Simulation summary

Crystal  Symmetry  Method  Result
Ag2GaSnSe4  I-4  r2SCAN+rVV10  conventional cell volume (Z = 2) 431.8 Å³
MgCd2C3N6  C2/m  PET-MAD-S 1.6 (machine-learned potential)  conventional cell volume (24 atoms) 297.2 Å³
LiYSSe  R3m  hybrid DFT (HSE06)  conventional cell volume (hexagonal axes, 12 atoms) 259.3 Å³
MgNiN  P4/mmm  DFT (PBEsol)  conventional cell volume (Z = 1) 34.11 Å³
MgZnSn  P6_3/mmc  r2SCAN+SOC  conventional cell volume (Z = 2) 122.3 Å³; volume per atom 20.38 Å³
h-BN-type ZnO  P63/mmc  hybrid DFT (HSE06)  conventional cell volume (Z = 2) 46.03 Å³
La3Fe2O3P2  I4/mmm  DFT (r2SCAN)  conventional cell volume (Z = 2) 301.1 Å³
Mg4Pd3Cd  R-3m  DFT (r2SCAN)  conventional cell volume (hexagonal axes) 403.1 Å³; number of atoms in the cell 24; volume per atom 16.80 Å³
Ir8PdPt  P4/m  AM05  conventional cell volume 140.9 Å³; number of atoms in the cell 10; volume per atom 14.09 Å³
chalcopyrite GaAlP2  -  DFT (r2SCAN)  conventional cell volume 325.9 Å³; number of formula units Z 4
Cd6SSe5  P3m1  PET-MAD-S 1.6 (machine-learned potential)  conventional cell volume (Z = 1) 338.6 Å³
Ca4Zn3HgAs4  P1  r2SCAN+D3(BJ)-ATM  conventional cell volume 276.9 Å³; number of formula units Z 1